SnBeCu2Te4 (I-4) by r²SCAN+rVV10 => magnetic moment 0.00 μB per formula unit
ScTi3CN3 (Pm-3m) by r2SCAN => magnetic moment 0.00 μB/formula unit
FeLu2KSe6 (R-3) by HSE06 (remark: another spin order may be lower) => magnetic moment 3.06 μB per formula unit
Ga2CoMg (Pnma) by r2SCAN => magnetic moment 0.00 μB/formula unit
Co5Cr4Na3O16 (P1) by PBE+U (remark: another spin order may be lower) => net magnetic moment 14.0 μB/formula unit
CuLaO3 (Im-3) by r2SCAN => magnetic moment per formula unit 0.00 μB
Fe3Ba2O7 (Cmc2_1) by r2SCAN => magnetic moment 0.00 μB per formula unit
Sc5GeTe4 (R-3m) by r²SCAN+rVV10 => net moment per formula unit 0.00 μB
AlZnGd4 (Pmc2_1) by PBE => magnetic moment 0.00 μB/formula unit
TbRhTl (P-62m) by r2SCAN (remark: 4f moments left out) => total magnetic moment per formula unit 0.00 μB
AcCo2Si2 (P21/c) by r2SCAN => total spin moment per formula unit 0.00 μB
NaLiHg2Cl6 (Pmc21) by r²SCAN+rVV10 => total spin moment 0.00 μB per formula unit
ScNb5C6 (P-3m1) by r2SCAN => total magnetic moment per formula unit 0.00 μB
NiKP (I4/mmm) by PBEsol => magnetic moment per formula unit 0.00 μB
NiBaF4 (Cmc2_1) by r²SCAN+U => total spin moment 0.00 μB/formula unit
Pt2ZrVS8 (P3m1) by optPBE-vdW (remark: another spin order may be lower) => total magnetic moment 1.02 μB per formula unit
TiS3 (P21/m) by rev-vdW-DF2 => net magnetic moment per formula unit 0.00 μB
InNb2Zr2 (P4/nmm) by r2SCAN => magnetic moment per formula unit 0.00 μB
Tl2O (P-3m1) by rev-vdW-DF2 => magnetic moment 0.00 μB/formula unit
CaMg6Pr (P-6m2) by HISS (remark: another spin order may be lower) => magnetic moment per formula unit 2.88 μB
GaSi3C3N (Pmm2) by r2SCAN => net magnetic moment 0.00 μB per formula unit
Ag3Ni12Mn (P4/mmm) by PBEsol (remark: another spin order may be lower) => net magnetic moment 9.09 μB per formula unit
BaGeP2S6 (P2_1) by r²SCAN+rVV10 => net moment 0.00 μB per formula unit
AlRuCaBaO6 (F-43m) by rVV10 (remark: not the ground state) => net moment 2.97 μB/formula unit
Sc5SbSe4 (Immm) by r2SCAN => total spin moment 0.00 μB per formula unit
Ag4NaF5 (I4/m) by r2SCAN => magnetic moment 0.00 μB/formula unit
Co3W (P4/mmm) by LDA (remark: another spin order may be lower) => magnetic moment per formula unit 3.25 μB
Li2TiO3 (P4/nmm) by r2SCAN => net moment per formula unit 0.00 μB
IrCu2O5 (C2/c) by r2SCAN => net moment 0.00 μB per formula unit
Ir5CoULi (P4/mmm) by PBE => net magnetic moment 0.00 μB/formula unit
InRbTe2 (I4/mcm) by r²SCAN+rVV10 => net magnetic moment per formula unit 0.00 μB
Ag2EuSi2 (I4/mmm) by PBEsol (remark: other calculations of this phase find no net moment) => magnetic moment 6.76 μB/formula unit